Crystal & Symmetry & Case & Method & Result \\
\hline
La5InSn2 & No. 140 & - & r2SCAN meta-GGA & total spin moment M_spin with spin–orbit coupling (SOC) 0.99 μB per formula unit \\
Hf2TiNbN & No. 123 & - & r2SCAN meta-GGA & 450 nm reflectance 49 %; 550 nm reflectance 54 %; 633 nm reflectance 53 %; 650 nm reflectance 54 % \\
Tl2WCl6 & No. 225 & - & r2SCAN meta-GGA & density of states within about 0.2 eV of the Fermi energy 1.191 states/eV per atom \\
Y2IrB6 & No. 55 & - & r2SCAN meta-GGA & Im ε_inter at ħω = 3 eV 14; Im ε_inter at ħω = 5 eV 9.4 \\
LaMo2Ge2C & No. 123 & - & r2SCAN meta-GGA & unscreened plasma frequency 3.53 eV; vF,rms 4.24 ×10⁵ m/s; bulk resistivity × electron mean free path 18.2 ×10⁻¹⁶ Ω m²; smallest principal plasma frequency 3.02 eV; plasma frequency along the direction where it is highest 3.75 eV; product of resistivity and electron mean free path along the most favourable axis 16.6 ×10⁻¹⁶ Ω m² \\
Zr2Zn16Ga & No. 160 & - & r2SCAN meta-GGA & 450 nm reflectance 57 %; 550 nm reflectance 55 %; 633 nm reflectance 56 %; 650 nm reflectance 56 % \\
ScBiO3 & P21/c & (001) surface, 7.5 Å film & HSE06 hybrid DFT & CBM depth below vacuum 2.00 eV \\
CdTe(110) on KErTe2(10-14) & - & - & r²SCAN+rVV10 & work of separation W_sep 0.409 J/m2; minimum distance across the interface d_min 2.90 angstrom; interface dipole 0.483 eV \\